DFT results

| Crystal | Space group | Case | Method | Remark | Result |
|---|---|---|---|---|---|
| Ag₅AuCl₁₂ | P1̄, triclinic | - | r²SCAN+rVV10 | - | theoretical energy gap including spin-orbit interaction 0.28 eV |
| Cu₀.₇₅Ag₀.₂₅GaSe₂ | I4̄2d, tetragonal | disordered solid solution | HSE06 | - | theoretical energy gap including spin-orbit interaction 1.28 eV; theoretical bowing parameter b of the energy gap 0.28 eV |
| ScNbSnC | P6̄m2, hexagonal | - | r2SCAN | - | theoretical energy gap including spin-orbit interaction 0.00 eV |
| Ca5Au4Ge | P4/mmm | - | r2SCAN | - | theoretical energy gap including spin-orbit interaction 0.00 eV |
| La₆BiAs₂P₃ | C2/m, monoclinic | - | HSE06 | - | theoretical energy gap including spin-orbit interaction 0.00 eV |
| HgP₂ | C2/m, monoclinic | - | HSE06 | - | theoretical energy gap including spin-orbit interaction 0.00 eV |
| Sr2CaIn2Bi4 | C2/m | - | HSE06 | - | theoretical energy gap including spin-orbit interaction 0.00 eV |
| YPd3Au9 | C2/m | - | r2SCAN | - | theoretical energy gap including spin-orbit interaction 0.00 eV |
| Cu2Cd0.7Zn0.3GeTe4 | I-42m | random alloy | HSE06 | - | theoretical energy gap including spin-orbit interaction 0.44 eV; theoretical E_g (direct) 0.67 eV; theoretical bowing parameter b of the energy gap 0.04 eV |
| Ba₂Pd₆AuBi | R3̄, rhombohedral | - | r2SCAN | - | theoretical energy gap including spin-orbit interaction 0.00 eV |
| (Ga₀.₈₇₅Al₀.₁₂₅)₂Se₃ | Cc, monoclinic | disordered solid solution | HSE06 | - | theoretical energy gap including spin-orbit interaction 2.15 eV; theoretical bowing parameter b of the energy gap 0.40 eV |
| Sr₂AuGa₃Al₄ | P4̄m2, tetragonal | - | r2SCAN | - | theoretical energy gap including spin-orbit interaction 0.00 eV |
| HoIrGe₂ | Immm, orthorhombic | - | r2SCAN | 4f levels left out | theoretical energy gap including spin-orbit interaction 0.00 eV |
| LaSbOTe₂ | P4/nmm, tetragonal | - | HSE06 | - | theoretical energy gap including spin-orbit interaction 0.00 eV |